[r²SCAN] tetragonal InRhHf2 in P4/mmm: energy above the convex hull = 104 meV/atom, cohesive energy = 5.66 eV atom⁻¹, N(EF) = 0.67 per eV per atom, bare electronic specific heat coefficient γ = 6.32 mJ/(mol K²), ρ_calc = 12.35 g/cm3, formation enthalpy with spin-orbit coupling = -0.522 eV atom⁻¹
[r2SCAN+rVV10] orthorhombic Cd2HgTe2Se in Cmc21: vibrational entropy at 50 K = 72.0 J/(mol K), vibrational entropy at 100 K = 142.8 J/(mol K), vibrational entropy at 200 K = 235.2 J/(mol K), vibrational entropy at 298 K = 292.8 J/(mol K), vibrational entropy at 600 K = 396.0 J/(mol K), vibrational entropy at 1000 K = 472.2 J/(mol K)
[PBEsol+DMFT] hexagonal Al3Ga2RuSc3 in P-62m: electronic specific-heat coefficient γ = 10.296 mJ/(mol K²)
[r²SCAN] HfZnIn in P-6m2: energy above the convex hull = 70 meV/atom, cohesive energy = 3.61 eV atom⁻¹, N(EF) = 0.32 per eV per atom, bare electronic specific heat coefficient γ = 2.22 mJ/(mol K²), ρ_calc = 10.43 g/cm3, formation enthalpy with spin-orbit coupling = -0.202 eV atom⁻¹
[PBEsol+DMFT] monoclinic Cu4Ni3 in C2/m: electronic specific-heat coefficient γ = 36.463 mJ/(mol K²)
[r²SCAN] monoclinic MoTl2O4 in C2: Cv (T = 50 K) = 72.8 J/(mol K), Cv (T = 100 K) = 100.8 J/(mol K), Cv (T = 200 K) = 128.1 J/(mol K), Cv (T = 298 K) = 143.5 J/(mol K), Cv (T = 600 K) = 163.1 J/(mol K), Cv (T = 1000 K) = 170.1 J/(mol K)
[r²SCAN] telluropalladinite (Pd9Te4): energy above the convex hull = 7 meV/atom, cohesive energy = 3.85 eV atom⁻¹, N(EF) = 0.36 per eV per atom, bare electronic specific heat coefficient γ = 11.0 mJ/(mol K²), ρ_calc = 10.29 g/cm3, formation enthalpy with spin-orbit coupling = -0.303 eV atom⁻¹; vs experiment: density 10.62 g/cm³ (telluropalladinite, calculated from X-ray cell)
[r²SCAN] FeSiP6 in C2/m: energy above the convex hull = 53 meV/atom, cohesive energy = 3.93 eV atom⁻¹, N(EF) = 0.02 per eV per atom, bare electronic specific heat coefficient γ = 0.48 mJ/(mol K²), ρ_calc = 3.64 g/cm3
[r²SCAN] LaInAl in Pnma: energy above the convex hull = 38 meV/atom, cohesive energy = 3.88 eV atom⁻¹, N(EF) = 0.46 per eV per atom, bare electronic specific heat coefficient γ = 3.24 mJ/(mol K²), ρ_calc = 5.94 g/cm3
[r2SCAN+U] BiMnO4 in Cmmm: energy above the convex hull = 139 meV/atom, N(EF) = 0.10 per eV per atom, bare electronic specific heat coefficient γ = 1.38 mJ/(mol K²), ρ_calc = 7.57 g/cm3, formation enthalpy with spin-orbit coupling = -1.327 eV atom⁻¹
[r²SCAN] monoclinic Nb3Ta7 in P21/m: energy above the convex hull = 9 meV/atom, cohesive energy = 7.50 eV atom⁻¹, N(EF) = 1.24 per eV per atom, bare electronic specific heat coefficient γ = 29.2 mJ/(mol K²), ρ_calc = 14.23 g/cm3, formation enthalpy with spin-orbit coupling = 0.000 eV atom⁻¹; vs experiment: Nb0.3Ta0.7 (alloy, Im-3m): Sommerfeld coefficient 5.83 mJ/(mol K²)
[r²SCAN] Mn4Al13Si4 in F-43m: vibrational entropy at 50 K = 17 J/(mol K), vibrational entropy at 100 K = 103 J/(mol K), vibrational entropy at 200 K = 313 J/(mol K), vibrational entropy at 298 K = 483 J/(mol K), vibrational entropy at 600 K = 823 J/(mol K), vibrational entropy at 1000 K = 1084 J/(mol K)